Calculated properties

compound & space group & case & theory & formation energy with Fermi level at valence band top (charge +1) [eV] & formation energy with Fermi level at valence band top (charge -1) [eV] & formation energy with Fermi level at valence band top (charge -2) [eV] \\
\hline
Sr2BN2F & Pnma & N on B's site, in the growth that favours it most & r²SCAN with HSE06 band edges & 0.28 & 4.67 & 8.44 \\